DFT results

Ca2PtCu2 [Immm]; DFT (r2SCAN); intraband plasma frequency: 5.09 eV; root-mean-square Fermi velocity: 6.73 ×10⁵ m/s; ρ0λ product: 13.2 ×10⁻¹⁶ Ω m²; lowest plasma frequency ωp: 4.04 eV; Drude plasma energy (maximum over directions): 6.13 eV; ρλ product along the best axis: 9.46 ×10⁻¹⁶ Ω m²
VAu4 [I4/mmm]; MACE-MPA-0 (machine-learned potential); bulk modulus B0: 131 GPa
Eu2Os2Si2B [C2/m]; DFT (r2SCAN); Eu spin moment magnitude (with SOC): 6.57 μ_B
Ca2PtSn [P2_1/m]; DFT (r2SCAN); theoretical band gap: 0.00 eV
beta-LaS2 (100) surface, 8.0 Å film; hybrid DFT (HSE06); surface ionization potential (IP): 6.46 eV
Li4Fe2Cr3Ti3O16 [P1]; r2SCAN+U; energy above the ground-state hull: 39 meV atom⁻¹; mass density: 4.12 g/cm3
Sn4Te2SeS [P2/m]; r2SCAN+rVV10; volume-specific absorption cross-section σ_abs/V of a small sphere in H₂O (400–700 nm): 8.4 μm²/μm³; volume-specific absorption cross-section σ_abs/V of a small sphere in H₂O (700–1350 nm): 1.7 μm²/μm³
a-Ge23Te66Se11 (at.%); r2SCAN+rVV10 (remark: a learned potential made the glass); ρ: 5.26 g/cm3
Ru2Cu [I4/mmm]; DFT-PBEsol; DOS within ~0.2 eV of EF: 0.732 states/eV per atom; Fermi velocity averaged over the Fermi surface: 5.075 10⁵ m/s; Drude plasma energy ħω_p averaged over directions: 6.569 eV; intraband plasma energy for polarisation parallel to the basal plane: 7.182 eV; c-axis Drude plasma frequency: 5.131 eV; direction-averaged resistivity scaling figure of merit (ρ0λ): 6.699 10⁻¹⁶ Ω m²
MnIr2Te6 [C2/m]; DFT (r2SCAN); Mn 3d PDOS at EF (states/eV/Mn atom): 0.43; Ir 5d PDOS at EF (states/eV/Ir atom): 0.35; Te 5s PDOS at EF (states/eV/Te atom): 0.026; Te 5p PDOS at EF (states/eV/Te atom): 0.33
As2InSe4Cl [C2/m]; DFT-PBEsol; formation enthalpy: -0.29 eV per atom
Sc3Pd4Ge4 [Immm]; DFT (r2SCAN); intraband plasma frequency: 2.90 eV; root-mean-square Fermi velocity: 3.16 ×10⁵ m/s; ρ0λ product: 21.5 ×10⁻¹⁶ Ω m²; lowest plasma frequency ωp: 2.22 eV; Drude plasma energy (maximum over directions): 3.45 eV; ρλ product along the best axis: 17.4 ×10⁻¹⁶ Ω m²